Computed values

compound & space group & method & remark & result \\
\hline
LiRuCd2 & Fm-3m & PET-OMat-S (machine-learned potential) & - & volume of the conventional unit cell (16 atoms) 274.1 Å³ \\
LiFeOF2 & C2/c, no. 15 & PBE+U & - & cell volume V 451.6 Å³; number of formula units Z 8; volume per atom 11.29 Å³ \\
Pb2Zn2S3Te & P3m1, no. 156 & WC & - & conventional cell volume 223.2 Å³; number of formula units Z 1 \\
Al6As5Sb & P3m1, no. 156 & r2SCAN meta-GGA & - & cell volume (Z = 1) 287.0 Å³; volume per atom 23.91 Å³ \\
ScRhPtPd & Pmmm, no. 47 & DFT (PBEsol) & - & volume of the unit cell (Z = 1) 60.25 Å³ \\
NaCl-type cadmium selenide & - & PET-OMat-S (machine-learned potential) & - & unit cell volume (8 atoms) 189.9 Å³; volume per atom 23.74 Å³ \\
Ga2Mg5Bi & I4/mmm, no. 139 & r2SCAN meta-GGA & - & unit-cell volume 343.6 Å³; number of formula units Z 2; volume per atom 21.47 Å³ \\
Ta3Co2Cu & P4/mmm & MACE-MPA-0 (machine-learned potential) & - & cell volume (6 atoms) 86.80 Å³; volume per atom 14.47 Å³ \\
CuNiP & P-62m & SevenNet-l3i5 (machine-learned potential) & doubtful: it relaxed to a cell whose proportions differ from the given one's by over 8% & unit cell volume 105.0 Å³; number of formula units Z 3 \\
La6TeS12 & R-3, no. 148 & DFT (PBEsol) & - & volume of the unit cell (hexagonal axes, Z = 3) 1496 Å³; volume per atom 26.24 Å³ \\
SrAuGe & P-6m2, no. 187 & r2SCAN meta-GGA & - & volume of the conventional unit cell 75.87 Å³; number of formula units Z 1; volume per atom 25.29 Å³ \\
AmRe3O12 & P63/m, no. 176 & r2SCAN meta-GGA & - & cell volume V (32 atoms) 562.9 Å³ \\